Calculated properties

Q: What does DFT-r2SCAN give for PtCdBi (F-43m, #216)?
A: The net magnetic moment is 0.00 μB/formula unit.

Q: What does DFT-PBEsol give for HgBa2Ca2Mn3O8 (P4/mmm, #123) (remark: another spin order may be lower)?
A: The magnetic moment per formula unit is 10.64 μB.

Task: estimate the DFT-r2SCAN result for Na2SnI4 (P-1, #2).
Answer: magnetic moment 0.00 μB/formula unit

Task: estimate the HISS result for MnAu8Cu2 (C2/m) (remark: another spin order may be lower).
Answer: M_tot per f.u. 4.50 Bohr magnetons